## In2C3N6(10-11) in R-3c, top layer CN2, then InN, from the bulk band edges
DFT (r2SCAN) results
surface electron affinity χ: 4.54 eV

## MgCdZn3S5 in R3m, -2% biaxial strain in the (0001) plane
DFT (PBEsol) results
calculated energy gap: 1.70 eV

## AlSr3P3 in Cmce, Al on the P site (AlP), crystallographic site 8f, atomic coordinates (0, 0.21, 0.4)
hybrid DFT (HSE06) results
(+4/+3) level relative to the valence band maximum: 0.12 eV
(+4/+3) level's depth below the conduction band minimum: 1.67 eV
(+1/0) level relative to the valence band maximum: 0.79 eV
(+1/0) level's depth below the conduction band minimum: 1.01 eV
(0/−1) level relative to the valence band maximum: 1.22 eV
(0/−1) level's depth below the conduction band minimum: 0.58 eV

## IrCa4 in Pm-3m, neutral vacant Ir site (VIr), cell size N_atoms = 40
HSE12s results
density of states N(E) averaged over approximately E_F ± 0.4 eV: 0.569 states/eV per atom

## Zn3Cu7 in C2/m
DFT (r2SCAN) results
DOS at the Fermi level: 0.28 per eV per atom

## MgCaSrSbP in Cmc2_1
r2SCAN+rVV10 results
formation energy: -1.19 eV per atom

## CrFr2I4 in I4/mmm
hybrid DFT (HSE06) results
calculated band gap in one spin channel: 4.43 eV

## C14H12N4O3 in P-1
hybrid DFT (HSE06) results
calculated energy gap: 4.07 eV